First-principles data

Within r2SCAN, Nb2IrAl3 (P63/mmc) is found to have a mean atomic volume of 15.4 Å³ per atom.

MgNiO2 (I4_1/amd) (biaxial ε_∥ = +2%, (001) plane) was studied in r2SCAN (remark: not the ground state), where its mean atomic volume equals 9.5 Å³ per atom.